Within hybrid DFT (HSE06), chromium monoselenide [I-4m2] is found to have a net magnetic moment of 0.00 μB per formula unit.
Within DFT (r2SCAN), YWN3 [C2/c] is found to have a net magnetic moment of 0.00 μB per formula unit.
Cu2HgGeTe3Se [Cm] was studied in r2SCAN+rVV10, where its net magnetic moment equals 0.00 μB per formula unit.
Ba3PdGa5 [P-62m] was studied in DFT (PBEsol), where its net magnetic moment equals 0.00 μB per formula unit.
Within r2SCAN+U, K3V4F13 [I4/mmm] is found to have a net magnetic moment of 0.00 μB per formula unit.
Mn2CoSn [Imm2] was studied in DFT (r2SCAN), where its net magnetic moment equals 0.00 μB per formula unit.
Hf3Zr2C2 [P3m1] was studied in DFT (r2SCAN), where its net magnetic moment equals 0.00 μB per formula unit.
FeNi4P [C2/m] was studied in DFT (r2SCAN), where its net magnetic moment equals 4.59 μB per formula unit.
BaVO2N [Cmc21] was studied in DFT (PBE), where its net magnetic moment equals 0.00 μB per formula unit.
TlMnAlF6 [P312] was studied in r2SCAN+U, where its net magnetic moment equals 5.00 μB per formula unit.
Co3NiSiPb [P3m1] was studied in DFT (PBEsol) (remark: another spin order may be lower), where its net magnetic moment equals 2.20 μB per formula unit.
TiCoIrAl [Pmmm] was studied in hybrid DFT (HSE06) (remark: another spin order may be lower), where its net magnetic moment equals 1.04 μB per formula unit.
TiNb3C4 [Cmmm] was studied in DFT (r2SCAN), where its net magnetic moment equals 0.00 μB per formula unit.
Within DFT (r2SCAN), Th2Ti2Cu2O [I4/mmm] (remark: the magnetic order is undecided) is found to have a net magnetic moment of 0.29 μB per formula unit.
Li3NpS4 [Fmmm] was studied in PBEsol+SOC (remark: another spin order may be lower), where its net magnetic moment equals 1.78 μB per formula unit.
Within hybrid DFT (HSE06), Ca2CO4 [Pnma] is found to have a net magnetic moment of 0.00 μB per formula unit.
RbTl4F5 [I4/m] was studied in PBE0, where its net magnetic moment equals 0.00 μB per formula unit.
Within r2SCAN+rVV10, W7HgTeSe [P4/nmm] is found to have a net magnetic moment of 0.00 μB per formula unit.
AgAuI2 [Ibam] was studied in r2SCAN+rVV10, where its net magnetic moment equals 0.00 μB per formula unit.
Within OFR2, NiPd2Co [I4/mmm] is found to have a net magnetic moment of 3.27 μB per formula unit.
Within r2SCAN+U, Ti2SnO6 [I41/amd] is found to have a net magnetic moment of 0.00 μB per formula unit.
InMo6S8 [R-3] was studied in DFT (r2SCAN), where its net magnetic moment equals 0.00 μB per formula unit.
Within DFT (r2SCAN), Ti3Pt [Pm-3m] is found to have a net magnetic moment of 0.00 μB per formula unit.
V4WRh5 [Pmmm] was studied in DFT (r2SCAN), where its net magnetic moment equals 0.00 μB per formula unit.